Computed values

Within DFT (PBEsol), MgCd2HgSe4 in Amm2 is found to have a hole effective mass (harmonic mean over directions) of 0.134 m₀, a GH of 14.84 GPa, an isotropic Young's modulus in the Voigt–Reuss–Hill (VRH) scheme of 40.54 GPa, an isotropic Poisson ratio (VRH) of 0.366 and a longitudinal acoustic velocity (polycrystalline average) of 3.504 km/s.
ZnCoP2O7 in P21/c, monoclinic was studied in r2SCAN+U, where its conduction-band density-of-states effective mass equals 26 m₀, its effective density of states for electrons at T = 300 K equals 3.3e+21 per cm³, its separation between the lowest conduction band and the next one of the same spin equals 0.08 eV, its effective mass of holes equals 37 m₀, its density-of-states mass md* for holes equals 13 m₀ and its Nv at 300 K equals 1.1e+21 per cm³.
Cd5(BO3)3F in Cm, monoclinic was studied in DFT (r2SCAN) (remark: has imaginary modes), where its largest imaginary phonon frequency equals -41 cm-1, its phonon cut-off frequency ν_max equals 1353 cm-1 and its highest zone-centre LO frequency equals 1349 cm-1.
Within r2SCAN+U+rVV10, CuMnCl5 in C2/c is found to have a Cu local moment of -0.57 μB and a Mn local moment of 3.82 μB.